When Ti4Sn3SrO12 (space group Amm2) (at 16 GPa) is calculated with r2SCAN, the first-shell Sn bond distance (max.) is 2.443 Å and the relative volume variation is -14.88 %.